DFT results

compound & space group & method & remark & result \\
\hline
Ba$_{2}$PtI$_{2}$ (barium platinum iodide) & Pnma & r2SCAN+rVV10 & - & total magnetic moment 0.00 μB per formula unit \\
IrAl2BiO8 & Cmmm & DFT-r2SCAN & another spin order may be lower & net moment 1.90 μB per formula unit \\
Tl4WO5 & I4 & DFT-HSE06 & - & total magnetic moment 0.00 μB per formula unit \\
spinel CdCr$_{2}$O$_{4}$ & - & optB86b-vdW & in its own antiferromagnetic order & total spin moment 0.00 μB per formula unit \\
Lu(OH)Cl$_{2}$ & C2/m & r2SCAN+D4 & - & magnetic moment per formula unit 0.00 μB \\
intermetallic Ni$_{6}$GaAl & P4/mmm & DFT-PBE & - & net magnetic moment 1.57 μB/formula unit \\
NdNi2Sb2 & P4/nmm & DFT-r2SCAN & 4f moments left out & total magnetic moment 0.00 μB/formula unit \\
NbTi$_{2}$VS$_{8}$ (niobium titanium vanadium sulfide) & P2/m & DFT (LDA) & another spin order may be lower & magnetic moment per formula unit 0.85 μB \\
KNiFe2Br8 & P1 & r2SCAN+U+rVV10 & - & total spin moment per formula unit 7.00 μB \\
B2 TiCo & Pm-3m & vdW-DF & - & net magnetic moment per formula unit 0.73 μB \\
PbNiO3 & R3c & DFT-PBE & - & magnetic moment 0.00 μB/formula unit \\
intermetallic TaNi & R$\bar{3}$m & DFT-r2SCAN & the magnetic order is undecided & net magnetic moment 0.3 μB/formula unit \\